crystal	space group	theory	result
Sr₄Hf₃ZrO₁₂	P1̄	DFT (r2SCAN)	unit cell volume 274.2 Å³; number of formula units Z 1; volume per atom 13.71 Å³
V2Co3	I4/mmm	DFT (LDA)	conventional cell volume 107.6 Å³; number of formula units Z 2
calcite-type GaBO₃	-	DFT (r2SCAN)	conventional cell volume (hexagonal axes, Z = 6) 257.1 Å³
Cu₂TeCl₂	P1̄	r2SCAN+rVV10	conventional cell volume (10 atoms) 212.3 Å³
Mg2GeSe4	I-42m	DFT (PBEsol)	cell volume V (Z = 2) 378.7 Å³
I	Cmcm	r2SCAN+rVV10	unit cell volume 993.6 Å³; number of atoms in the cell 24
hexagonal InN	-	AM05	unit cell volume 63.17 Å³; number of formula units Z 2
CrPd₆Au₅	P2/m	DFT (r2SCAN)	unit cell volume (Z = 1) 191.3 Å³; volume per atom 15.94 Å³
LuRu₂B₂	I4/mmm	DFT (r2SCAN)	unit cell volume 141.8 Å³; number of atoms in the cell 10; volume per atom 14.18 Å³
LiCuGa2Se4	I-42m	DFT (r2SCAN)	volume of the unit cell (Z = 2) 356.7 Å³
AuCoS₂	R3̄m	DFT (PBEsol)	conventional cell volume (hexagonal axes, 12 atoms) 195.1 Å³
alpha-WSnO₄	-	MACE-MPA-0 (machine-learned potential)	cell volume (Z = 4) 348.8 Å³; volume per atom 14.53 Å³
Y₃GaS₆	Cmc2₁	r2SCAN+rVV10	cell volume V 906.0 Å³; number of formula units Z 4
beta-Sn₃N₄	-	MACE-MPA-0 (machine-learned potential)	unit cell volume (14 atoms) 239.0 Å³; volume per atom 17.07 Å³
In2O3	Pbcn	DFT (r2SCAN)	cell volume V (Z = 4) 248.3 Å³; volume per atom 12.41 Å³
CaSnCl₆	R3̄	DFT (r2SCAN)	unit cell volume (hexagonal axes, Z = 3) 635.9 Å³